- FeLi6N4 (P42/nmc, no. 137): r2SCAN meta-GGA ΔE to next VB (same spin) 0.45 eV
- U2Rb2CsO7 (Cmcm, no. 63): r2SCAN+U ΔE to next VB (same spin) 0.00 eV, ΔE to VB top of opposite spin 0.79 eV